First-principles data

## CaCo9Zn2 (R-3m, No. 166)
PBE results
cell volume (hexagonal axes): 471.6 Å³
number of atoms in the cell: 36

## Ca2InPd (P4/mmm, No. 123)
r²SCAN results
unit cell volume (Z = 1): 99.03 Å³
volume per atom: 24.76 Å³

## Ag4In4S3Se5 (P1, No. 1)
HSE06 results
unit cell volume: 430.9 Å³
number of formula units Z: 1

## iron phosphate (Cc, No. 9)
r2SCAN+U results
cell volume V: 403.7 Å³
number of formula units Z: 4

## FeLaW (Imma, No. 74)
SevenNet-0 (machine-learned potential) results
cell volume (Z = 4): 233.8 Å³

## bismuth oxysulfide (Pnnm, No. 58)
PET-MAD-S 1.6 (machine-learned potential) results
cell volume V (10 atoms): 179.2 Å³

## La2Y3Pt4 (P21/c)
r²SCAN results
volume of the conventional unit cell (Z = 2): 442.1 Å³

## Er2PrRb3S6 (C2/m, No. 12)
r2SCAN+rVV10 results
unit cell volume: 657.6 Å³
number of atoms in the cell: 24

## CdTe2Zn (P-3m1, No. 164)
r2SCAN+rVV10 results
cell volume (8 atoms): 247.5 Å³
volume per atom: 30.93 Å³

## HgPbSSe (P3m1, No. 156)
MACE-MPA-0 (machine-learned potential) results
unit cell volume (4 atoms): 133.0 Å³

## AlGa4N5 (I-4m2, No. 119)
r2SCAN+rVV10 results
unit cell volume: 222.4 Å³
number of formula units Z: 2

## tricopper silicide (Fm-3m, No. 225)
TM results
unit cell volume: 184.3 Å³
number of atoms in the cell: 16

## BrCLi5 (P-6m2, No. 187)
r²SCAN results
unit-cell volume: 97.23 Å³
number of atoms in the cell: 7
volume per atom: 13.89 Å³

## Ru4Ta2W3 (P-3m1, No. 164)
HSE06 results
conventional cell volume: 139.4 Å³
number of formula units Z: 1

## Ga5Gd3Ge4Ni2 (Immm, No. 71)
PBE+U results
cell volume V: 520.0 Å³
number of atoms in the cell: 28

## BaSn3O4 (P-62c)
PBEsol results
cell volume V (Z = 2): 300.4 Å³